Compound & Space group & Case & Theory & Result \\
\hline
RbK3Au2As2 & Pm & at 300 K & r2SCAN+rVV10 & 100 × F$_{cubic}$/F$_{harmonic}$ at classical thermal displacements 28; percent of heat-carrying phonon scattering due to four-phonon processes 13; percentage of κ$_{lat}$ carried by phonon coherences 12 \\
RbSm$_{2}$CuSe$_{4}$ & #63 & evaluated at temperature T = 300 K & r2SCAN+rVV10 & 100 × F$_{cubic}$/F$_{harmonic}$ at classical thermal displacements 21; percent of heat-carrying phonon scattering due to four-phonon processes 14; percentage of κ$_{lat}$ carried by phonon coherences 8 \\
Gd$_{2}$MoO$_{3}$(SeO$_{3}$)$_{3}$ & #2 & evaluated at temperature T = 600 K & r2SCAN & 100 × F$_{cubic}$/F$_{harmonic}$ at classical thermal displacements 20; percent of heat-carrying phonon scattering due to four-phonon processes 9; percentage of κ$_{lat}$ carried by phonon coherences 24 \\
MnSn$_{2}$O$_{6}$ & #136 & evaluated at temperature T = 600 K & r2SCAN+U & 100 × F$_{cubic}$/F$_{harmonic}$ at classical thermal displacements 19; percent of heat-carrying phonon scattering due to four-phonon processes 7; percentage of κ$_{lat}$ carried by phonon coherences 4 \\
calcium ferrite-type CaAl2O4 & Pnma & at 300 K & r2SCAN & 100 × F$_{cubic}$/F$_{harmonic}$ at classical thermal displacements 11; percent of heat-carrying phonon scattering due to four-phonon processes 3; percentage of κ$_{lat}$ carried by phonon coherences 5 \\
CaBi$_{2}$O$_{4}$ & #12 & evaluated at temperature T = 300 K & r2SCAN+rVV10 & 100 × F$_{cubic}$/F$_{harmonic}$ at classical thermal displacements 17; percent of heat-carrying phonon scattering due to four-phonon processes 9; percentage of κ$_{lat}$ carried by phonon coherences 7 \\
CaBe2As2 & P-3m1 & at 300 K & r2SCAN & 100 × F$_{cubic}$/F$_{harmonic}$ at classical thermal displacements 20; percent of heat-carrying phonon scattering due to four-phonon processes 12; percentage of κ$_{lat}$ carried by phonon coherences 0.00 \\
Al$_{8}$SbAs$_{7}$ & #216 & evaluated at temperature T = 300 K & r2SCAN & 100 × F$_{cubic}$/F$_{harmonic}$ at classical thermal displacements 16; percent of heat-carrying phonon scattering due to four-phonon processes 13 \\
La2MgRuO6 & R-3 & at 300 K & r2SCAN & 100 × F$_{cubic}$/F$_{harmonic}$ at classical thermal displacements 14; percent of heat-carrying phonon scattering due to four-phonon processes 18; percentage of κ$_{lat}$ carried by phonon coherences 15 \\
β-YF3-type SmF$_{3}$ & - & evaluated at temperature T = 300 K & r2SCAN & 100 × F$_{cubic}$/F$_{harmonic}$ at classical thermal displacements 16; percent of heat-carrying phonon scattering due to four-phonon processes 4; percentage of κ$_{lat}$ carried by phonon coherences 8 \\
Dy$_{3}$GaS$_{6}$ & #36 & evaluated at temperature T = 600 K & r2SCAN & 100 × F$_{cubic}$/F$_{harmonic}$ at classical thermal displacements 26; percent of heat-carrying phonon scattering due to four-phonon processes 9; percentage of κ$_{lat}$ carried by phonon coherences 15 \\
BaV$_{4}$O$_{9}$ & #13 & evaluated at temperature T = 600 K & r2SCAN+U & 100 × F$_{cubic}$/F$_{harmonic}$ at classical thermal displacements 23; percent of heat-carrying phonon scattering due to four-phonon processes 14; percentage of κ$_{lat}$ carried by phonon coherences 29 \\